DFT results

compound  symmetry  functional  Debye temperature (elastic) [K]
SnSiGe2  P-4m2  GFN1-xTB (tight binding)  269.7